{"formula": "KSrBi", "sg": "Pnma", "xc": "r2SCAN+rVV10", "magnitude of CQ(Sr) [MHz]": 14.9, "highest pure quadrupole resonance frequency of strontium [MHz]": 2.46, "electric field gradient Vzz at Bi [×10²¹ V/m²]": 5.55, "Bi quadrupolar asymmetry parameter ηQ": 0.15, "magnitude of CQ(Bi) [MHz]": 56.6, "highest pure quadrupole resonance frequency of bismuth [MHz]": 9.42}
{"formula": "HgZnTe2", "sg": "Pmn21", "xc": "r2SCAN+rVV10", "E_hull [meV atom⁻¹]": 8, "cohesive energy (E_coh) [eV per atom]": 2.20, "calculated density [g/cm³]": 6.94, "ΔHf (incl. SOC) [eV per atom]": -0.344}
{"formula": "ZnInAlOx glass (Zn:In:Al = 49:39:12)", "xc": "r2SCAN+rVV10", "remark": "a learned potential made the glass", "high-frequency relative permittivity (ε∞)": 4.13, "static dielectric constant ε0": 13.1}
{"formula": "orthorhombic Au4In3Si", "sg": "Pmm2, orthorhombic", "xc": "r²SCAN", "mean Bader effective charge QB of Au [e]": -0.73, "mean Bader effective charge QB of In [e]": 0.78, "mean Bader effective charge QB of Si [e]": 0.55}
{"formula": "Pr2Pd2Cd", "sg": "P4/mbm", "xc": "r²SCAN", "ε2^inter(0.5 eV)": 67, "ε2^inter(0.75 eV)": 53, "ε2^inter(1 eV)": 44, "ε2^inter(1.25 eV)": 27, "ε2^inter(1.5 eV)": 18, "ε2^inter(2 eV)": 13}
{"formula": "Rb2TcI4Br2", "sg": "C2/m", "xc": "r2SCAN+rVV10", "magnitude of CQ(Tc) [MHz]": 7.33, "highest pure quadrupole resonance frequency of technetium [MHz]": 1.20, "electric field gradient Vzz at Br [×10²¹ V/m²]": 31.5, "Br quadrupolar asymmetry parameter ηQ": 0.02, "magnitude of CQ(Br) [MHz]": 235, "highest pure quadrupole resonance frequency of bromine [MHz]": 118}
{"formula": "trigonal AlSbSiB3N3Te", "sg": "P3, trigonal", "xc": "HSE06", "calculated minimum direct energy gap [eV]": 1.08}
{"formula": "Ti2Ga on AlGaN2(10-10)", "xc": "r2SCAN with HSE06 band edges", "remark": "this method failed its lab check", "n-SBH [eV]": 1.36, "p-SBH [eV]": 2.83}
{"formula": "tetragonal Zr3VFe4", "sg": "P4/mmm, tetragonal", "xc": "r²SCAN", "D(EF) [per eV per atom]": 0.71}
{"formula": "triclinic C18H20Ag2N4O6S2", "sg": "P-1, triclinic", "xc": "r2SCAN+rVV10", "mean Bader effective charge QB of Ag [e]": 0.59, "mean Bader effective charge QB of C [e]": 0.17, "mean Bader effective charge QB of O [e]": -1.32, "mean Bader effective charge QB of N [e]": -1.29, "mean Bader effective charge QB of H [e]": 0.12, "mean Bader effective charge QB of S [e]": 3.15}
{"formula": "triclinic C16H14O10", "sg": "P-1, triclinic", "xc": "r²SCAN", "band gap Eg neglecting spin-orbit coupling (r2SCAN) [eV]": 2.69}
{"formula": "InAl3SbAs3", "sg": "P3m1", "case": "+2% biaxial strain in the (0001) plane, other dimensions held", "xc": "HSE06", "calculated VBM–CBM gap [eV]": 1.0}